| compound | symmetry | theory | electronic density of states at the Fermi level N(EF) [per eV per atom] |
|---|---|---|---|
| PdAuZn2 | Fm-3m | DFT-r2SCAN | 0.29 |
| trigonal Au2Ga3 | No. 164 | DFT-r2SCAN | 0.33 |
| cubic Y4Ga12Sn | No. 229 | DFT-r2SCAN | 0.44 |
| tetragonal Zr4RhPt | No. 97 | DFT-r2SCAN | 1.26 |
| orthorhombic HfTaMo14 | No. 65 | DFT-r2SCAN | 0.50 |
| orthorhombic YPO | No. 62 | DFT-r2SCAN | 0.002 |
| orthorhombic MgGa4Al3 | No. 51 | DFT-r2SCAN | 0.35 |
| BaMg2In3 | P63/mmc | DFT-r2SCAN | 0.54 |
| tetragonal Sc2IrPd | No. 123 | DFT-r2SCAN | 0.47 |
| CaLaCo4Si2 | P-6m2 | DFT-r2SCAN | 0.59 |
| tetragonal MgTa2Ni9 | No. 123 | DFT-r2SCAN | 0.12 |
| La2PdSn4 | Amm2 | DFT-r2SCAN | 0.39 |
| monoclinic Pd2Te2Se | No. 11 | DFT-r2SCAN | 0.47 |
| tetragonal La2Pd4InGe3 | No. 115 | DFT-r2SCAN | 0.55 |
| orthorhombic MnSbTe3 | No. 62 | r2SCAN+rVV10 | 0.26 |
| La2Zn4Ge3Si | P-4m2 | DFT-r2SCAN | 0.24 |
| trigonal Gd2AlSiI2 | No. 156 | r2SCAN+rVV10 | 0.24 |
| face-centered cubic gold | - | DFT-r2SCAN | 0.27 |
| NiGa2Te4 | P1 | r2SCAN+rVV10 | 0.099 |
| YGe | I41/amd | DFT-r2SCAN | 0.64 |
| La4W3N10 | I4/mmm | DFT-r2SCAN | 0.18 |
| cubic HfRuIrGa | No. 216 | DFT-r2SCAN | 0.047 |
| orthorhombic UWB4 | No. 55 | DFT-r2SCAN | 0.38 |
| tetragonal Sr2Ag4ZnGa3 | No. 115 | DFT-r2SCAN | 0.53 |
| monoclinic Y8Pd2Zn | No. 12 | DFT-r2SCAN | 0.99 |
| rhombohedral CaMg4Zn2 | No. 166 | DFT-r2SCAN | 0.47 |
| orthorhombic Pd3Cu3Zn2 | No. 47 | DFT-r2SCAN | 0.26 |
| tetragonal CrNi4 | No. 87 | DFT-r2SCAN | 1.38 |
| Ti2VMo | F-43m | DFT-r2SCAN | 1.19 |
| Mg3Pt2Sn2 | P63/mmc | DFT-r2SCAN | 0.29 |
| trigonal ScZrSnC | No. 164 | DFT-r2SCAN | 0.48 |
| tetragonal Ca3InSn2 | No. 123 | DFT-r2SCAN | 0.39 |